DFT results

[hybrid DFT (HSE06)] CdTc2O6S2 (P-3m1): theoretical electronic band gap = 2.62 eV
[hybrid DFT (HSE06)] LaMoSbO6 (P-421m): theoretical electronic band gap = 4.06 eV
[DFT-PBEsol] Na4IF3 (Pm-3m): hole effective mass (harmonic mean over directions) = 1.414 m0, GH = 15.69 GPa, Hill Young's modulus EH = 39.48 GPa, maximum zone-centre vibrational frequency of the computational cell = 355.3 cm^-1, ν_VRH = 0.258, longitudinal wave velocity of the polycrystalline aggregate = 4.080 km/s
[DFT-PBEsol] TaMnC (I-4m2) (remark: not the ground state): density = 11.50 g/cm³, mean nearest-neighbor separation = 2.007 Å, length of lattice vector a = 4.244 Å, lattice parameter c = 7.951 Å, mean Ta-site bond distance (CN = 3) = 2.093 Å
[r²SCAN+D3(BJ)] NbSeSBr2 (C2/m), 2D sheet, 2 monolayers: cleavage energy Ecl = 0.28 J m-2
[PET-OMat-S (machine-learned potential)] AlBP2 (R3m), under uniaxial strain of +2% in the [11-20] direction: strain energy Es = 2.955 meV/atom, axial stress under uniaxial loading (tensile positive) = 2.976 GPa
[DFT-PBEsol] RuOsAl2 (Fm-3m): enthalpy of formation = -0.49 eV atom⁻¹
[r²SCAN+U+V] perovskite KVF3, element: V: mean r2SCAN linear-response U = 5.92 eV, average metal–ligand intersite Hubbard V from linear response (r2SCAN) = 1.75 eV